Simulation summary

[PET-OMat-S (machine-learned potential)] NaCl-type PuAs: volume of the unit cell = 200.4 Å³, number of formula units Z = 4
[SG4] Ni3Sb (Pm-3m): volume of the unit cell (4 atoms) = 49.88 Å³
[PBEsol] Na2SiSO6 (R3): volume of the unit cell (hexagonal axes, 30 atoms) = 295.3 Å³
[r²SCAN] Ga2Ni2Lu (I4/mmm): volume of the unit cell (Z = 2) = 156.0 Å³